Calculations on PdSe (P63/mmc) with DFT-PBE yield a cell volume of 75.09 Å³, a number of formula units Z of 2 and a volume per atom of 18.77 Å³.
Calculations on AlSbO4 (aluminum antimonate) (Cmmm) with DFT (LDA) yield a cell volume of 121.0 Å³ and a number of atoms in the cell of 12.
Calculations on HgTe (F-43m) with rev-vdW-DF2 yield a cell volume of 286.9 Å³, a number of atoms in the cell of 8 and a volume per atom of 35.86 Å³.
With DFT-r2SCAN, we obtain for CoScO3 (Pnma) a cell volume of 184.4 Å³ and a number of formula units Z of 4.
With DFT-PBEsol, we obtain for Zr2Ni (I4/mcm) a cell volume of 212.2 Å³ and a number of formula units Z of 4.
Calculations on Nb2Ni2Zn3 (C2/m) with DFT-r2SCAN yield a cell volume (Z = 2) of 196.0 Å³ and a volume per atom of 14.00 Å³.
Calculations on HgC12F23 (P-1) with rev-vdW-DF2 yield a cell volume (Z = 2) of 978.5 Å³ and a volume per atom of 13.59 Å³.
With PET-OMAD-S (machine-learned potential), we obtain for molybdomenite (lead selenite) a cell volume (10 atoms) of 156.3 Å³.
Calculations on LiCu3 (R-3m) with PET-OMat-S (machine-learned potential) yield a cell volume (hexagonal axes, Z = 3) of 142.5 Å³ and a volume per atom of 11.88 Å³.
With DFT-r2SCAN, we obtain for CuFe2IO6 (R3) a cell volume (hexagonal axes, Z = 3) of 343.3 Å³.
With PET-OMat-S (machine-learned potential), we obtain for Co2Pd (P-3m1) a cell volume (Z = 1) of 37.67 Å³ and a volume per atom of 12.56 Å³.
Calculations on Ca3Cu2Zn2P4 (P-3m1) with DFT-PBE yield a cell volume (11 atoms) of 208.3 Å³.